With r2SCAN, we obtain for monoclinic AgBaBiTe3 (P21/m, #11) a calculated bandgap of 0.94 eV.
With r2SCAN+SOC, we obtain for orthorhombic Co2TiY2 (Immm, #71) an orbital moment μL of Y for spins parallel to the c axis of -0.002 Bohr magnetons, an orbital moment μL of Co for spins parallel to the c axis of 0.044 Bohr magnetons and a Co orbital moment for magnetization along the b axis of 0.048 Bohr magnetons.
With r2SCAN, we obtain for monoclinic CuRhSr3 (P21/m, #11) a N(EF) of 0.38 per eV per atom.
Calculations on Pt2OCl2 (I41/amd) with PBEsol yield an average electron effective mass of 1.82 mₑ.